Calculated properties

- Lu4Rh7Ge6 (Im-3m): r²SCAN Lu 5d orbital occupancy per atom 2.1, centre of gravity of the occupied Lu 5d states with respect to the Fermi energy -3.32 eV, Lu 4f orbital occupancy per atom 14, centre of gravity of the occupied Lu 4f states with respect to the Fermi energy -4.70 eV, Rh 4d orbital occupancy per atom 8.3, centre of gravity of the occupied Rh 4d states with respect to the Fermi energy -2.74 eV
- C40H16Br2N8O2 (C2): r2SCAN+rVV10 N 2p orbital occupancy per atom 3.4, mean energy of the filled nitrogen 2p states measured from the valence band edge -4.43 eV, Br 4p orbital occupancy per atom 5.0, mean energy of the filled bromine 4p states measured from the valence band edge -2.79 eV
- BBr2H2N (Cmc2_1): r2SCAN+rVV10 B 2p orbital occupancy per atom 1.4, mean energy of the filled boron 2p states measured from the valence band edge -4.55 eV, N 2p orbital occupancy per atom 4.1, mean energy of the filled nitrogen 2p states measured from the valence band edge -6.95 eV, H 1s orbital occupancy per atom 0.4, mean energy of the filled hydrogen 1s states measured from the valence band edge -7.09 eV
- Cu5AgZn2 (Amm2): r²SCAN Cu 3d orbital occupancy per atom 9.8, centre of gravity of the occupied Cu 3d states with respect to the Fermi energy -3.05 eV, Ag 4d orbital occupancy per atom 9.8, centre of gravity of the occupied Ag 4d states with respect to the Fermi energy -5.66 eV, Zn 3d orbital occupancy per atom 10, centre of gravity of the occupied Zn 3d states with respect to the Fermi energy -7.67 eV
- Na3ScU2Te6 (C2/m): r2SCAN+rVV10 Sc 3d orbital occupancy per atom 1.6, mean energy of the filled scandium 3d states measured from the valence band edge -2.78 eV, U 6d orbital occupancy per atom 2.1, U 5f orbital occupancy per atom 3.2, mean energy of the filled uranium 5f states measured from the valence band edge -0.26 eV, Te 5s orbital occupancy per atom 1.7
- In5Rh2Y4 (P2/m): r²SCAN In 5p orbital occupancy per atom 2.1, centre of gravity of the occupied In 5p states with respect to the Fermi energy -2.37 eV
- Ni8TiY3 (R3m): r²SCAN Y 4d orbital occupancy per atom 2.4, centre of gravity of the occupied Y 4d states with respect to the Fermi energy -2.72 eV, Ti 3d orbital occupancy per atom 2.8, centre of gravity of the occupied Ti 3d states with respect to the Fermi energy -2.01 eV, Ni 3d orbital occupancy per atom 8.8, centre of gravity of the occupied Ni 3d states with respect to the Fermi energy -2.09 eV
- AlH5C6OCl2 (P-1): r2SCAN+rVV10 O 2p orbital occupancy per atom 4.8, mean energy of the filled oxygen 2p states measured from the valence band edge -6.14 eV, Cl 3p orbital occupancy per atom 5.5, mean energy of the filled chlorine 3p states measured from the valence band edge -2.99 eV